Simulation summary

* ordered W0.5Mo0.5Se2 (space group P-6m2, No. 187), carriers: holes: PBEsol, with HSE06's band energies acoustic scattering fraction of the p-type resistivity ρac/ρ (nearest 5%) 10 %, hole DOS effective mass from the HSE06 band structure 0.83 m₀